sarcopside-type Co₃(PO₄)₂; r²SCAN+U; Co-projected mean phonon frequency 199 cm⁻¹; P-projected mean phonon frequency 633 cm⁻¹; O-projected mean phonon frequency 514 cm⁻¹